Q: What does r2SCAN give for tetragonal YMnRhSi2 [I-4m2]?
A: The ΔEf is -0.94 eV per atom.

Q: What does r2SCAN+rVV10 give for rhombohedral PSb2Te4 [R-3m]?
A: The ΔEf is 0.06 eV per atom.

Q: What does r2SCANh give for orthorhombic Ag3SBr [Cmcm]?
A: The ΔEf is -0.28 eV per atom.

Task: estimate the LDA result for Sn2Ge2SSe3 [Pm].
Answer: ΔEf -0.32 eV per atom

Q: What does HSE06 give for zircon-type LuVO4?
A: The ΔEf is -3.11 eV per atom.

Task: estimate the r2SCAN+rVV10 result for monoclinic C16H6O8Zn2 [C2/c].
Answer: ΔEf -0.54 eV per atom

Task: estimate the r2SCAN+rVV10 result for hexagonal HgSnS2 [P63mc].
Answer: ΔEf -0.28 eV per atom

Task: estimate the PBEsol result for orthorhombic PdPt7Sn [Imm2].
Answer: ΔEf -0.18 eV per atom